Calculated properties

r²SCAN+rVV10 run on Y8SnBi3Te4 in R-3m, 119Sn nuclear gamma resonance (NGR) spectrum finished: isomeric shift of Sn referred to CaSnO3 or SnO2 = 1.83 mm/s, QS(Sn) = -0.10 mm/s, EFG Vzz (Sn) = 1.24 ×10²¹ V/m², Sn-site field-gradient asymmetry parameter = 0.00
r2SCAN run on Rh2CuSn in P4/mmm, 119Sn Mössbauer spectrum finished: isomeric shift of Sn referred to CaSnO3 or SnO2 = 1.34 mm/s, QS(Sn) = -0.44 mm/s, EFG Vzz (Sn) = 5.34 ×10²¹ V/m², Sn-site field-gradient asymmetry parameter = 0.00
r2SCAN run on Sc2Pt4SnSi in Amm2, 119Sn nuclear gamma resonance (NGR) spectrum finished: isomeric shift of Sn referred to CaSnO3 or SnO2 = 1.58 mm/s, QS(Sn) = -1.06 mm/s, EFG Vzz (Sn) = 12.5 ×10²¹ V/m², Sn-site field-gradient asymmetry parameter = 0.37
r²SCAN+rVV10 run on TlSnSbBr6 in P42nm, 119Sn Mössbauer spectrum finished: isomeric shift of Sn referred to CaSnO3 or SnO2 = 4.07 mm/s, QS(Sn) = 0.14 mm/s, EFG Vzz (Sn) = -1.63 ×10²¹ V/m², Sn-site field-gradient asymmetry parameter = 0.34
r2SCAN run on CrSnMoO6 in P42nm, 119Sn nuclear gamma resonance (NGR) spectrum finished: isomeric shift of Sn referred to CaSnO3 or SnO2 = 0.19 mm/s, QS(Sn) = -0.53 mm/s, EFG Vzz (Sn) = 6.34 ×10²¹ V/m², Sn-site field-gradient asymmetry parameter = 0.07
r2SCAN run on NiSn4 in P4/mmm, 119Sn nuclear gamma resonance (NGR) spectrum finished: isomeric shift of Sn referred to CaSnO3 or SnO2 = 2.27 mm/s, QS(Sn) = -0.62 mm/s, EFG Vzz (Sn) = 7.15 ×10²¹ V/m², Sn-site field-gradient asymmetry parameter = 0.57
r²SCAN+rVV10 run on KSn2VBr8 in P-1, 119Sn nuclear gamma resonance (NGR) spectrum finished: isomeric shift of Sn referred to CaSnO3 or SnO2 = 3.89 mm/s, QS(Sn) = 0.60 mm/s, EFG Vzz (Sn) = -7.13 ×10²¹ V/m², Sn-site field-gradient asymmetry parameter = 0.23
r2SCAN run on CuMgSnS4 in Imma, 119Sn nuclear gamma resonance (NGR) spectrum finished: isomeric shift of Sn referred to CaSnO3 or SnO2 = 1.23 mm/s, QS(Sn) = 0.56 mm/s, EFG Vzz (Sn) = -6.68 ×10²¹ V/m², Sn-site field-gradient asymmetry parameter = 0.18
r2SCAN run on YMgNi4Sn2 in R-3m, 119Sn nuclear gamma resonance (NGR) spectrum finished: isomeric shift of Sn referred to CaSnO3 or SnO2 = 1.42 mm/s, QS(Sn) = -0.84 mm/s, EFG Vzz (Sn) = 10.2 ×10²¹ V/m², Sn-site field-gradient asymmetry parameter = 0.00
r2SCAN run on La2Rh2Sn in P4/mbm, 119Sn nuclear gamma resonance (NGR) spectrum finished: isomeric shift of Sn referred to CaSnO3 or SnO2 = 1.92 mm/s, QS(Sn) = -0.48 mm/s, EFG Vzz (Sn) = 5.80 ×10²¹ V/m², Sn-site field-gradient asymmetry parameter = 0.00
r²SCAN+rVV10 run on SnS2 in P63/mmc, 119Sn nuclear gamma resonance (NGR) spectrum finished: isomeric shift of Sn referred to CaSnO3 or SnO2 = 1.07 mm/s, QS(Sn) = -0.07 mm/s, EFG Vzz (Sn) = 0.85 ×10²¹ V/m², Sn-site field-gradient asymmetry parameter = 0.00
r²SCAN+rVV10 run on SnClF in Pnma, 119Sn nuclear gamma resonance (NGR) spectrum finished: isomeric shift of Sn referred to CaSnO3 or SnO2 = 3.84 mm/s, QS(Sn) = 1.62 mm/s, EFG Vzz (Sn) = -19.3 ×10²¹ V/m², Sn-site field-gradient asymmetry parameter = 0.26
r2SCAN run on In8SnBi2 in Immm, 119Sn nuclear gamma resonance (NGR) spectrum finished: isomeric shift of Sn referred to CaSnO3 or SnO2 = 2.75 mm/s, QS(Sn) = -0.73 mm/s, EFG Vzz (Sn) = 8.83 ×10²¹ V/m², Sn-site field-gradient asymmetry parameter = 0.10
r2SCAN run on Au4SnGe2 in C2/m, 119Sn nuclear gamma resonance (NGR) spectrum finished: isomeric shift of Sn referred to CaSnO3 or SnO2 = 2.39 mm/s, QS(Sn) = 0.19 mm/s, EFG Vzz (Sn) = -2.19 ×10²¹ V/m², Sn-site field-gradient asymmetry parameter = 0.51
r²SCAN+rVV10 run on Ag3SnTe4 in Pmn21, 119Sn nuclear gamma resonance (NGR) spectrum finished: isomeric shift of Sn referred to CaSnO3 or SnO2 = 1.96 mm/s, QS(Sn) = -0.03 mm/s, EFG Vzz (Sn) = 0.37 ×10²¹ V/m², Sn-site field-gradient asymmetry parameter = 0.91
r2SCAN run on Hf3Ti3Sn in P63/m, 119Sn nuclear gamma resonance (NGR) spectrum finished: isomeric shift of Sn referred to CaSnO3 or SnO2 = 1.51 mm/s, QS(Sn) = 0.11 mm/s, EFG Vzz (Sn) = -1.27 ×10²¹ V/m², Sn-site field-gradient asymmetry parameter = 0.03